Computed values

Crystal & Space group & Theory & Result \\
\hline
NiSiV$_{2}$ & P4/mmm & r²SCAN & volume 12 Å³ per atom \\
Be$_{2}$NiRh & Fm$\bar{3}$m & GGA-PBEsol & phonon-limited resistivity at 300 K along the best direction 3.80 μΩ cm; ratio of the highest to the lowest resistivity by direction 1.00; phonon-limited resistivity at 77 K by Ziman's formula 0.39 μΩ cm; rise of the phonon-limited resistivity with temperature at 300 K 0.424 % per K; Drude lifetime of the electrons at 300 K 30.2 fs; plasma energy in PBEsol 6.53 eV \\
CoHf$_{3}$ & Cmcm & r²SCAN & states at Fermi level with spin-orbit coupling 0.98 per eV per atom; cohesive energy with spin-orbit coupling 5.84 eV/atom \\
Ca$_{3}$CeN$_{6}$Np$_{2}$ & C2/m & r²SCAN & electron effective mass 15.00 electron masses \\